CsC8Te (P-1)
functional: r2SCAN+rVV10
D$_{calc}$: 3.41 g/cm^3
energy relative to competing phases: 39 meV atom⁻¹
cohesive energy E$_c$: 6.68 eV per atom
total DOS at the Fermi energy: 0.08 per eV per atom

CsCl-type YAl
functional: GGA-PBEsol
D$_{calc}$: 4.250 g/cm^3
mean NN distance: 3.087 angstrom
a: 3.564 angstrom
avg. NN distance at the Al site (8 neighbors): 3.087 angstrom
experimental value: a = 3.754 Å (CsCl type, 298 K); YAl (Cmcm): density = 3.921 g/cm³ (X-ray density)

Al$_4$CuFe$_3$ (P4/mmm)
functional: r²SCAN
D$_{calc}$: 5.67 g/cm^3

Fe$_8$V (I4/mmm)
functional: r²SCAN
D$_{calc}$: 7.80 g/cm^3

GaMoScGe$_3$ (C2)
functional: r²SCAN
D$_{calc}$: 7.26 g/cm^3
energy relative to competing phases: 137 meV atom⁻¹
cohesive energy E$_c$: 4.29 eV per atom
total DOS at the Fermi energy: 0.39 per eV per atom

Ba3TeO6 (P21/c)
functional: r²SCAN
D$_{calc}$: 6.38 g/cm^3
energy relative to competing phases: -135 meV atom⁻¹
cohesive energy E$_c$: 5.04 eV per atom

CrMo$_2$Si$_2$ (P4/mbm)
functional: GGA-PBEsol
D$_{calc}$: 7.34 g/cm^3
energy relative to competing phases: 199 meV atom⁻¹
total DOS at the Fermi energy: 0.80 per eV per atom

CrCu$_3$F$_8$ (C2)
functional: r2SCAN+U
remark: elastically unstable
D$_{calc}$: 4.23 g/cm^3

ScFeCaO$_4$ (P2$_1$/m)
functional: r2SCAN+U
D$_{calc}$: 4.33 g/cm^3
energy relative to competing phases: 13 meV atom⁻¹

La$_4$Ge$_3$Sb (Cmmm)
functional: r²SCAN
D$_{calc}$: 5.84 g/cm^3
energy relative to competing phases: 177 meV atom⁻¹
cohesive energy E$_c$: 4.65 eV per atom
total DOS at the Fermi energy: 0.95 per eV per atom

Rh$_2$Co$_3$Fe$_3$ (Amm2)
functional: r²SCAN
D$_{calc}$: 9.25 g/cm^3
energy relative to competing phases: 60 meV atom⁻¹
cohesive energy E$_c$: 5.00 eV per atom
total DOS at the Fermi energy: 0.57 per eV per atom

NpCaO$_4$ (C2/m)
functional: r2SCAN+rVV10
D$_{calc}$: 7.51 g/cm^3
energy relative to competing phases: -69 meV atom⁻¹
cohesive energy E$_c$: 6.36 eV per atom

amorphous Al45Si31Sc16La8 oxide
functional: a learned potential
mass density ρ$_m$: 3.135 g/cm^3
number density: 76.359 atoms/nm³
mean cation coordination number: 4.657

amorphous HZO (Hf:Zr = 62:38)
functional: r2SCAN+rVV10
remark: a learned potential made the glass
material density: 7.87 g/cm^3

BaCaSi (Pnma)
functional: LAK
D$_{calc}$: 3.41 g/cm^3
energy relative to competing phases: 8 meV atom⁻¹

Ag$_3$Cu$_7$ (P4/mmm)
functional: r2SCAN+rVV10
D$_{calc}$: 9.81 g/cm^3
energy relative to competing phases: 50 meV atom⁻¹
cohesive energy E$_c$: 3.79 eV per atom
total DOS at the Fermi energy: 0.29 per eV per atom